Simulation summary

Calculations on FeGeMoO6 [P4_2nm] with r2SCAN+U yield a mean Bader charge (Fe) of 1.98 e, a mean Bader charge (Ge) of 2.57 e, a mean Bader charge (Mo) of 2.71 e and a mean Bader charge (O) of -1.21 e.
Calculations on K2Sn(OH)6 [R-3] with r2SCAN yield a mean Bader charge (K) of 0.87 e, a mean Bader charge (Sn) of 2.58 e, a mean Bader charge (O) of -1.31 e and a mean Bader charge (H) of 0.59 e.